First-principles data

r2SCAN with HSE06 band edges predicts that Sb on Sn's site in Cd2SnSiP4 (space group I-4) has a unpaired electrons (charge +1) of 0.00, a unpaired electrons (charge 0) of 1 and a unpaired electrons (charge -1) of 0.00. r2SCAN with HSE06 band edges gives a Cl_{O} center in α-dibismuth trimolybdenum dodecaoxide (site multiplicity 4, Wyckoff letter e, coordinates 0.38 0.21 0.43) (remark: further charges may be stable) a unpaired electrons (charge +1) of 0.00 and a unpaired electrons (charge 0) of 1. r2SCAN with HSE06 band edges predicts that a S_{Zn} center in ordered Hg0.5Zn0.5S (space group Pmn21) has a unpaired electrons (charge +2) of 0.00, a unpaired electrons (charge +1) of 1, a unpaired electrons (charge 0) of 0.00 and a unpaired electrons (charge -2) of 0.00. r2SCAN+rVV10 with HSE06 band edges gives an As_{i} center in chalcopyrite In0.5Al0.5As (remark: further charges may be stable) a unpaired electrons (charge +3) of 0.00, a unpaired electrons (charge +1) of 0.00, a unpaired electrons (charge 0) of 1 and a unpaired electrons (charge -1) of 0.00.